First-principles data

Ca3Zn4Al2 (space group C2/m) | r²SCAN | mean Bader basin volume V_Bader of Ca: 14.7 Å3 | mean Bader basin volume V_Bader of Zn: 26.9 Å3 | mean Bader basin volume V_Bader of Al: 22.0 Å3
C12H10Cu3N36O2 (space group P-1, #2) | r²SCAN+rVV10 | mean Bader basin volume V_Bader of Cu: 10.2 Å3 | mean Bader basin volume V_Bader of C: 4.7 Å3 | mean Bader basin volume V_Bader of O: 18.3 Å3 | mean Bader basin volume V_Bader of N: 12.5 Å3 | mean Bader basin volume V_Bader of H: 2.5 Å3